With DFT-r2SCAN, we obtain for SrCuP2 in Cmcm a formation energy of -0.70 eV/atom. Calculations on RbBrF2 in P63/mmc (+2.25% shear strain between [0001] and [1-100]) with HSE06+BSE yield a binding energy of the lowest direct exciton of 3.683 eV and an energy of the lowest bright exciton of 3.071 eV. With MACE-MPA-0+D3(BJ) (machine-learned potential), we obtain for Ba2Bi2O5 in P21/c a lowest optical phonon at the zone centre (negative if imaginary) of 43.49 cm⁻¹. With DFT-HSE06, we obtain for Mn2GaAl(AsO4)4 in C2 a calculated band gap of 4.50 eV. With r2SCAN+rVV10, we obtain for Ca3Ce2UAs6 in C2/m an electrons per atom (filled shells, As 4s) of 1.6, a band centre from the Fermi level (filled shells, As 4s) of -9.82 eV, an electrons per atom (filled shells, As 4p) of 4.1 and a band centre from the Fermi level (filled shells, As 4p) of -1.78 eV. Calculations on a Va_{O} center in thorium brannerite (ThTi2O6) with r2SCAN, against HSE06's band edges yield a defect's donor level, below the conduction-band bottom of 0.93 eV and a defect's deepest level, from the nearer band edge of 1.05 eV. Calculations on hexagonal close-packed Pt with DFT-r2SCAN yield a reflectance (450 nm) of 65 %, a reflectance (550 nm) of 70 %, a reflectance (633 nm) of 77 % and a reflectance (650 nm) of 78 %. Calculations on Ce2(CN2)NBr in Cmmm with DFT-r2SCAN yield a magnetisation of 0.18 T. Calculations on CsLi2SbBr6 in R-3 with r2SCAN+D3(BJ) (remark: without LO-TO splitting) yield a highest zone-center phonon of 267 cm-1. Calculations on Ba2Ag5BiS6 in C2/m with DFT-r2SCAN yield a bulk over shear modulus of 2.67, a longitudinal sound speed of 3.72 km/s, a transverse sound speed of 1.86 km/s, a mean sound speed of 2.08 km/s, a Debye temperature of 216 K and a minimum lattice thermal conductivity of 0.50 W/(m K). With DFT (LDA), we obtain for MnAgIn2Te4 in I-42m a density of states within about 0.4 eV of the Fermi level of 0.348 states/eV per atom, a spin polarisation near the Fermi level of -50.45 % and a largest spin moment on one atom of 3.919 μB. With r2SCAN with spin–orbit coupling, we obtain for holes in Ba6ZrS8 in Fm-3m a highest power factor over relaxation time (300 K) of 30 ×10¹⁰ W/(m K² s), a highest power factor over relaxation time (600 K) of 42 ×10¹⁰ W/(m K² s) and a highest power factor over relaxation time (900 K) of 45 ×10¹⁰ W/(m K² s). With r2SCAN+rVV10, we obtain for cubic CdSe(110)/Y2O3(110) a work of separation of 0.648 J/m², a shortest distance across of 2.21 Å and an interface dipole of 1.45 eV. With DFT-HSE06, we obtain for interstitial Lu in Lu4Hf3O12 in P-1 a transition level above valence band (+3/+2) of 4.68 eV, a transition level below conduction band (+3/+2) of 1.52 eV, a transition level above valence band (+2/+1) of 4.83 eV and a transition level below conduction band (+2/+1) of 1.37 eV. Calculations on GdTm(PO4)2 in I-4m2 with DFT-r2SCAN (remark: 4f levels left out) yield an energy above hull of 8 meV/atom, a density of 5.98 g/cm³ and a net moment without the 4f moments of Tm of 7 μB per formula unit. With DFT-r2SCAN, we obtain for V3WMo3 in P21/m an elastic constant (C11) of 353 GPa, an elastic constant (C12) of 220 GPa, an elastic constant (C13) of 166 GPa, an elastic constant (C22) of 358 GPa, an elastic constant (C23) of 164 GPa and an elastic constant (C33) of 415 GPa.